Calculated properties

Compound & Space group & System & Theory & Surface energy [J/m²] \\
\hline
Cu2GeSe2Te & Imm2 & (100) surface, 6.1 Å film & MACE-MPA-0 (machine-learned potential) & 0.27 \\
Ga$_{16}$Ir$_{15}$ & Cmmm & (001) surface & r²SCAN & 1.33 \\
C6H8KN5O2 & C2/c & (10-1) surface, ending in half a plane of K over 2 H & r²SCAN+rVV10 & 0.22 \\
CaYO$_{4}$B & Pnma & (210) surface & r²SCAN & 0.74 \\